Calculated properties

The (10-10) surface of hexagonal Li3P (P63/mmc) (ending in half a plane of Li over Li2P) was studied in r2SCAN, where its half the trace of the surface stress tensor (tensile positive) equals 0.7 N/m.
Er2LaNa3Te6 (C2/m) was studied in r²SCAN+rVV10, where its average net Bader charge per Na atom equals 0.85 e, its average net Bader charge per La atom equals 1.74 e, its average net Bader charge per Er atom equals 1.81 e and its average net Bader charge per Te atom equals -1.32 e.
Within r2SCAN, Hf7AsO16 (P1) is found to have a heat of formation of -3.43 eV/atom.
V4B2SnGe (P-6m2) was studied in PBEsol, where its bulk modulus B equals 171 GPa.
Within r2SCAN, Sn2ZnPtBa (P4/nmm) is found to have a bare plasma frequency ωpl of 4.61 eV, a root-mean-square Fermi velocity of 7.42 ×10⁵ m/s, a figure of merit ρ0λ of 17.6 ×10⁻¹⁶ Ω m², a min. plasma freq. of 3.35 eV, a maximum plasma frequency of 5.13 eV and a ρλ product along the best axis of 14.1 ×10⁻¹⁶ Ω m².
Within r²SCAN with HSE06 band edges, Hf2Si on Si(111), with segregated Sr (remark: this method failed its lab check) is found to have an n-type SBH of 0.49 eV and a p-type SBH of 0.62 eV.
Within r2SCAN, Cr2Ni6Ru (C2/m) is found to have a bare plasma frequency ωpl of 2.20 eV, a root-mean-square Fermi velocity of 1.42 ×10⁵ m/s, a figure of merit ρ0λ of 16.1 ×10⁻¹⁶ Ω m², a min. plasma freq. of 1.94 eV, a maximum plasma frequency of 2.51 eV and a ρλ product along the best axis of 12.8 ×10⁻¹⁶ Ω m².
LiLaGeO4 (Pbcn) was studied in r2SCAN, where its electron effective mass along b equals 0.55 m_0, its electron m* (∥ a) equals 0.59 m_0 and its me*[001] equals 0.66 m_0.